r2SCAN+rVV10 run on Cs₅I₄Cl [Immm] finished: energy above the hull (EAH) = 53 meV per atom, cohesive energy = 2.96 eV per atom, density = 3.76 g/cm3, DFT+SOC formation energy = -1.847 eV per atom
r2SCAN meta-GGA run on FeRhPtGa [I4̄m2] finished: net magnetic moment μ = 1.01 Bohr magnetons per atom
r2SCAN meta-GGA run on Co₂Al₉ [P2₁/c], dilute Sn impurity (remark: it replaces Al; with a chemical potential of -0.06 eV for the replaced atom) finished: dissolution energy from the elemental solute = 0.74 eV
r2SCAN with spin–orbit coupling run on YOF [Fddd], electron transport finished: peak thermoelectric power factor per relaxation time at 300 K = 3.1 ×10¹⁰ W/(m K² s), peak thermoelectric power factor per relaxation time at 600 K = 8.6 ×10¹⁰ W/(m K² s), peak thermoelectric power factor per relaxation time at 900 K = 16 ×10¹⁰ W/(m K² s)